Formula, Symmetry, Method, Result
Sr2RuHgO6, "C2/m, monoclinic", PBEsol, cell volume V (Z = 2) 274.1 Å³
GeTe, "R-3m, rhombohedral", rVV10, "unit cell volume (hexagonal axes, Z = 6) 360.4 Å³"
Ta6FeBi2, "P-62m, hexagonal", AM05, unit cell volume (9 atoms) 164.9 Å³; volume per atom 18.32 Å³
Co2Ni2Ga3Hg, "Fmmm, orthorhombic", PBEsol, cell volume V (32 atoms) 403.0 Å³; volume per atom 12.59 Å³
Ru2TiGe, "P63/mmc, hexagonal", HSE06, unit cell volume 119.6 Å³; number of atoms in the cell 8
Ba3RuO5, Pnma, r2SCAN, unit cell volume (36 atoms) 642.2 Å³; volume per atom 17.84 Å³
Co3Ni4, "C2/m, monoclinic", PET-OMat-S (machine-learned potential), cell volume V 151.1 Å³; number of formula units Z 2
InGaNSb, R3m, MACE-MPA-0 (machine-learned potential), volume of the conventional unit cell (hexagonal axes) 266.7 Å³; number of atoms in the cell 12